First-principles data

According to r2SCAN meta-GGA, alpha-gallium nitride has a Frohlich mass (hole) of 1.3 m_e and a Frohlich mass (electron) of 0.19 m_e.